Computed values

Q: What does r2SCAN meta-GGA give for Zr10AuBi6 (P-31m)?
A: The electrons per atom (filled shells, Bi 6p) is 3.5 and the band centre from the Fermi level (filled shells, Bi 6p) is -3.68 eV.

Task: estimate the DFT (PBEsol) result for Sc2SbTe (R-3m).
Answer: elastic Debye temperature 295.3 K

Q: What does r2SCAN meta-GGA give for Ta2Zn4N (P3m1)?
A: The density is 10.77 g/cm³, the energy above competing phases is 118 meV/atom, the cohesive energy is 4.15 eV/atom and the states at Fermi level is 0.18 per eV per atom.

Task: estimate the EAM (force field) result for NiCu (R-3m) (remark: without LO-TO splitting).
Answer: highest zone-center phonon 304 cm-1

Experimentally, Ne (solid, Fm-3m) has a band gap of 21.5 eV (solid).
Task: estimate the revPBE0 result for Ne (Im-3m).
Answer: theoretical smallest direct gap 15.75 eV

Task: estimate the DFT (PBEsol) result for GeSbF5 (C2/c).
Answer: lowest optical phonon at the zone centre (negative if imaginary) -237.8 cm⁻¹, mean electronic relative permittivity 3.364 and long-wavelength refractive index (mean over directions) 1.834

Q: What does r2SCAN meta-GGA give for V6GaSn (Pm-3)?
A: The bulk modulus is 125 GPa.

Q: What does r2SCAN meta-GGA give for Zr2FeRh (Fm-3m)?
A: The shear modulus is 54 GPa and the Young's modulus is 143 GPa.

Task: estimate the HSE06 hybrid DFT result for BaAgTeF (P4/nmm).
Answer: theoretical band gap 2.44 eV

Q: What does r2SCAN meta-GGA give for NbRhPb (F-43m) (remark: doubtful)?
A: The hole mass (harmonic mean over directions) is 0.449 m_e.

Q: What does r²SCAN+rVV10 give for HgSn2Br6 (C2/m)?
A: The mean Bader basin volume (Hg) is 21.5 Å³, the mean Bader basin volume (Sn) is 23.9 Å³ and the mean Bader basin volume (Br) is 34.2 Å³.

Task: estimate the evGW@r²SCAN result for Mg2Cd4Se2S3Te (Cm).
Answer: theoretical smallest direct gap 2.448 eV

Task: estimate the r²SCAN+rVV10 with HSE06 band edges result for cubic RbCaF3 (110) grown on tetragonal ZrO2 (100).
Answer: valence offset (film less substrate) -2.65 eV and conduction offset (film less substrate) 0.379 eV

Q: What does r2SCAN meta-GGA give for NbC on H-terminated diamond(001)?
A: The interface energy is 1.58 J/m².

Q: What does r2SCAN meta-GGA give for HfOS (P4/nmm)?
A: The shear modulus is 98 GPa and the Young's modulus is 251 GPa.

Task: estimate the r²SCAN+rVV10 result for Ra2CeS4 (Pbam).
Answer: electron mass (along c) 24 m_e